Fm-3m Pt(100) on Immm RbO(011)
functional: r2SCAN+rVV10 with HSE06 band edges
remark: this method failed a lab check: a barrier's change between two metals on one substrate
electron barrier: 2.68 eV
hole barrier: 0.817 eV